Calculated properties

Hf2ZrCo9 in R-3m by r2SCAN+DMFT at 600 K with a fixed double counting (remark: with mostly assumed scattering) -> κ<sub>el</sub> (DMFT, PM phase, T = 600 K) 18.7 W m⁻¹ K⁻¹